Computed values

At the r2SCAN0 level, Cs2W3O9(TeO3) in P63 shows a volume of the unit cell of 576.4 Å³ and a number of atoms in the cell of 36. According to PBE+D3, copper (Cu) has a volume of the unit cell (4 atoms) of 45.37 Å³. At the LDA level, CdCu2I4 in I-42m shows a volume of the unit cell (Z = 2) of 421.7 Å³ and a volume per atom of 30.12 Å³. At the PBEsol level, HfZrCo4 in F-43m shows a volume of the unit cell of 312.5 Å³ and a number of formula units Z of 4. According to HSE06, LaFe2CoC in P4/mmm (remark: doubtful: the cell isn't fully relaxed) has a volume of the unit cell of 72.53 Å³ and a number of formula units Z of 1. According to PBEsol, SrCaMg2Zn2Ge4 in C222 has a volume of the unit cell (20 atoms) of 415.5 Å³. According to PBEsol, Li11MgNi4Ag2 in Cm has a volume of the unit cell (Z = 2) of 491.7 Å³. According to r2SCAN, In6BP5As2 in I4mm has a volume of the unit cell of 585.5 Å³ and a number of atoms in the cell of 28. At the optPBE-vdW level, InSnTe in R-3m shows a volume of the unit cell (hexagonal axes, Z = 6) of 688.0 Å³. According to r2SCAN, indium disilicate (In2Si2O7) in Fd-3m has a volume of the unit cell (88 atoms) of 841.7 Å³. At the PBE+U level, K4CdNi3F12 in R-3m shows a volume of the unit cell (hexagonal axes, Z = 3) of 933.0 Å³. At the r2SCAN level, AlHf3N2 in P63/mmc shows a volume of the unit cell of 170.9 Å³ and a number of formula units Z of 2. At the N12 level, SrLa2Zn3 in P4/mmm shows a volume of the unit cell of 161.4 Å³, a number of formula units Z of 1 and a volume per atom of 26.91 Å³. According to PET-MAD-S 1.6 (machine-learned potential), TaNbC2 in P-6m2 has a volume of the unit cell (4 atoms) of 52.34 Å³. At the GFN1-xTB (tight binding) level, GeSi5 in P3m1 shows a volume of the unit cell of 134.0 Å³ and a number of formula units Z of 1. At the PET-OMat-S (machine-learned potential) level, Sc3HfAg4 in P4/mmm shows a volume of the unit cell of 161.5 Å³ and a number of formula units Z of 1.